We ran GAM on CaP4TiY2 (#10) and found that its D(E) averaged from about 0.4 eV below to about 0.4 eV above EF is 0.226 states/eV per atom.
Experimentally, O3SrTi (Pm-3m) has an electronic permittivity of 6.1 (from refractive index squared). When antiferrodistortive O3SrTi is calculated with DFT (r2SCAN), the mean optical dielectric constant is 5.60, the average polar phonon energy is 87 meV and the average phonon energy ⟨ħω⟩ is 40 meV.
When Br6GeHoTl (#149) is calculated with r2SCAN+rVV10 shifted to the HSE06 gap, the refractive index at 589 nm (E ⊥ c) is 2.18 and the nc(589 nm) is 2.14.
When CoCuZr4 (#124) is calculated with DFT (r2SCAN), the DOS at EF is 0.96 per eV per atom.